Calculated properties

Formula, Symmetry, Method, Shifted branch point energy EBP above the conduction band edge [eV]
Ga2O6Sr3, "R3, no. 146", derived from HSE06 and from an estimate of the branch point (r²SCAN), -1.372
CdGeIn2N4, "I-42m, no. 121", derived from HSE06 and from an estimate of the branch point (r²SCAN), 0.639